Simulation summary

intermetallic BaPtGa2 (Cmcm)
functional: r²SCAN
shear modulus: 24.5 GPa
Young's modulus: 65.1 GPa
Poisson ratio: 0.33
density: 8.25 g/cm³
hydrostatic bulk modulus: 61.6 GPa
universal anisotropy index: 1.2

cubic double perovskite Sr2GaSbO6
functional: r²SCAN
field gradient Vzz (Sr): 0.00 ×10²¹ V/m²
field gradient Vzz (Ga): 0.00 ×10²¹ V/m²
field gradient Vzz (Sb): 0.00 ×10²¹ V/m²
field gradient Vzz (O): 10.5 ×10²¹ V/m²
field gradient's asymmetry (O): 0.00
quadrupole coupling size (O): 6.52 MHz